DFT results

Within DFT (r2SCAN), cubic perovskite TlNiF3 is found to have a volume of the unit cell of 67.85 Å³ and a number of atoms in the cell of 5.

Ge1 In2 Sn1 Te6 (P31m) was studied in optB88-vdW, where its unit cell volume equals 339.6 Å³ and its number of atoms in the cell equals 10.

Within MACE-MPA-0 (machine-learned potential), Ba2NbRuO6 (Fm-3m) is found to have a cell volume (Z = 4) of 554.0 Å³.

ZrPd2CoSi4 (Pm) was studied in DFT (r2SCAN), where its volume of the unit cell (8 atoms) equals 119.3 Å³ and its volume per atom equals 14.91 Å³.

α-cristobalite SiO2 (P41212) was studied in non-SCC DFTB (tight binding), where its unit cell volume (Z = 4) equals 162.2 Å³ and its volume per atom equals 13.52 Å³.

Within DFT (r2SCAN), Cu4 In1 Lu1 (F-43m) is found to have a unit cell volume of 358.8 Å³, a number of atoms in the cell of 24 and a volume per atom of 14.95 Å³.

Within HSE12, Hf3 In1 N1 (Cmcm) is found to have a unit cell volume (20 atoms) of 354.4 Å³.

Fe5 Pb1 (P-3m1) was studied in DFT-PBEsol, where its unit cell volume equals 78.75 Å³, its number of formula units Z equals 1 and its volume per atom equals 13.12 Å³.